Simulation summary

compound, symmetry, case, method, remark, result
Sc6RhBi2, P-62m, -, r²SCAN, -, product of resistivity and electron mean free path along the least favourable axis 63.8 ×10⁻¹⁶ Ω m²; spin polarization of the current 53 %
Zn0.61Sn0.39O1.39 glass, -, -, r²SCAN, a learned potential made the glass, static dielectric constant ε0 13.934
Pt4Pb, "P4/m, #83", -, PBEsol, -, net magnetization 0.00 Bohr magnetons per atom
Sc2Ir3Ga, P63/mmc, -, r²SCAN, -, density of states at the Fermi level with spin-orbit coupling 0.49 per eV per atom
NiW4S8, "P-3m1, #164", -, HSE06, -, calculated smallest direct gap 1.65 eV; bandgap calculated with spin–orbit coupling (SOC) 0.56 eV
"GaN–InxGa1−xN (x = 0.375) heterointerface, coherently strained to (10−10)-oriented In0.1875Ga0.8125N", -, -, HSE06 + spin-orbit coupling, this method failed a lab check: barrier for holes, valence band offset of GaN with respect to In0.375Ga0.625N -0.184 eV
MgFeF5, "C2/c, #15", -, r²SCAN+U, -, C46 34.2 GPa
ZrRu deposited on Si(001), -, -, r²SCAN with HSE06 band edges, this method failed its lab check, Schottky barrier Φn 0.30 eV; Schottky barrier Φp 0.82 eV
Hf2SiGe, "Pmn21, #31", -, HISS, -, density of states within about 0.4 eV of the Fermi energy 0.178 states/eV per atom; Voigt–Reuss–Hill shear modulus 95.49 GPa; modulus of elasticity (Hill average) 238.2 GPa; maximum zone-centre vibrational frequency of the computational cell 367.9 cm^-1; mixing enthalpy with respect to Pnma HfSi and Pnma HfGe 9.539 meV per atom; Poisson's ratio (Voigt–Reuss–Hill average) 0.247
PtNi4, "I4/m, #87", "+2.4% (001) biaxial strain, out-of-plane dimension fixed", v2-sregTM, -, density of states within about 0.2 eV of the Fermi energy 1.343 states/eV per atom; spin polarization P close to the Fermi level -73.35 %; maximum spin magnetic moment on a single atom 0.738 Bohr magnetons
Rb3Nb2AsSe11, "Cc, #9", -, vdW-DF-cx, -, calculated energy band gap 1.08 eV
NbCu3, "Pmmn, #59", -, r²SCAN, -, principal component of the electric field gradient at the niobium site -4.30 ×10²¹ V/m²; electric field gradient asymmetry η at the niobium nucleus 0.91; size of the Nb NMR quadrupolar coupling CQ 33.2 MHz; Nb NQR frequency ν_NQR (highest line) 5.15 MHz
Y(TeO3)Br, Pnma, -, r²SCAN, -, volume 20.4 Å³ per atom
C14H14N4O3S, P21, -, r²SCAN+rVV10, -, m*h (∥ [101]) 9.2 m_e
K2SnAs2S6, "P-3, #147", -, r²SCAN + spin-orbit coupling, -, ni at 900 K 3.2e+16 cm⁻³
K2SiSeS2, "C2/m, #12", -, r²SCAN+rVV10, -, average atomic basin volume of potassium from Bader analysis 21.9 Å^3; average atomic basin volume of silicon from Bader analysis 6.6 Å^3; average atomic basin volume of selenium from Bader analysis 42.6 Å^3; average atomic basin volume of sulfur from Bader analysis 36.2 Å^3
La2MnRh3Ge4, "P-4m2, #115", "neutral Ge vacancy, 2g site at (0, 0.5, 0.87), under Ge-rich conditions", r²SCAN, -, formation energy before geometry optimization 2.55 eV; change in net magnetic moment 0.0 Bohr magnetons
Ba2AlIr3O12, R-3m, -, r²SCAN, -, calculated energy band gap 0.00 eV
HfO2(100) (P42/nmc) with a Dy2O3(110) (Ia-3) overlayer, -, -, r²SCAN+rVV10, -, work of separation W_sep 3.25 J/m^2; shortest distance across the interface 2.08 Å; interface dipole Δ -1.21 eV
La2MgTe3Se, "Pnma, #62", -, HSE06, -, calculated smallest direct gap 2.57 eV; density ρ 4.82 g/cm³
GaAl2B2N5, "Imm2, #44", at 4 GPa, PET-OMAD-S (machine-learned potential), -, volume 8.5 Å³ per atom
V3B2, P4/mbm, -, r²SCAN, -, thermal pressure coefficient along the a axis at room temperature 4.4 MPa/K; thermal pressure coefficient along the b axis at room temperature 4.4 MPa/K; temperature derivative of thermal pressure in the c direction at room temperature 3.8 MPa/K
BaAu2P4, Fddd, -, r²SCAN + spin-orbit coupling, "The undoped crystal's own electrons and holes change the coefficient by 10 μV/K or more up to 10¹⁸ per cm³ at 600 K and up to 10¹⁹ at 900 K, and the second set's often at heavier doping and lower temperature too. Those values hang on the gap, and on giving electrons and holes the same relaxation time. r2SCAN usually makes a gap too narrow. HSE06 gives these bands a gap of 0.74 eV", ni at room temperature 2.7e+15 cm⁻³; ni at 600 K 9.8e+17 cm⁻³; ni at 900 K 9.2e+18 cm⁻³
Pd4Pt3In, "C2/m, #12", -, r²SCAN, -, principal component of the electric field gradient at the indium site 1.68 ×10²¹ V/m²; electric field gradient asymmetry η at the indium nucleus 0.14; size of the In NMR quadrupolar coupling CQ 31.4 MHz; In NQR frequency ν_NQR (highest line) 5.23 MHz